DFT results

PdFePt2Ni4 (Pmmm)
functional: LDA
unit cell volume: 95.92 Å³
number of formula units Z: 1